First-principles data

Sc₂S₂O₆ClF [Pm] / r2SCAN / average distance between Sc and its 6 nearest neighbours 2.172 Å